DFT results

Task: estimate the r2SCAN+U result for BiMnWO6 (space group Cc).
Answer: vibrational entropy at 50 K 20.7 J/(mol K), vibrational entropy at 100 K 59.4 J/(mol K), vibrational entropy at 200 K 135.0 J/(mol K), vibrational entropy at 298 K 198.0 J/(mol K), vibrational entropy at 600 K 333.9 J/(mol K) and vibrational entropy at 1000 K 442.8 J/(mol K)

Task: estimate the r²SCAN result for YSiF7 (space group P21).
Answer: vibrational entropy at 50 K 11.7 J/(mol K), vibrational entropy at 100 K 44.1 J/(mol K), vibrational entropy at 200 K 115.2 J/(mol K), vibrational entropy at 298 K 177.3 J/(mol K), vibrational entropy at 600 K 311.4 J/(mol K) and vibrational entropy at 1000 K 420.3 J/(mol K)

Q: What does r2SCAN+rVV10 give for the lanthanum gold telluride LaAuTe2 (space group No. 57)?
A: The vibrational entropy at 50 K is 41.2 J/(mol K), the vibrational entropy at 100 K is 91.2 J/(mol K), the vibrational entropy at 200 K is 154.0 J/(mol K), the vibrational entropy at 298 K is 192.8 J/(mol K), the vibrational entropy at 600 K is 261.6 J/(mol K) and the vibrational entropy at 1000 K is 312.4 J/(mol K).

Q: What does r2SCAN+rVV10 give for monoclinic MnSb2S4?
A: The vibrational entropy at 50 K is 32.2 J/(mol K), the vibrational entropy at 100 K is 87.5 J/(mol K), the vibrational entropy at 200 K is 178.5 J/(mol K), the vibrational entropy at 298 K is 241.5 J/(mol K), the vibrational entropy at 600 K is 359.1 J/(mol K) and the vibrational entropy at 1000 K is 447.3 J/(mol K).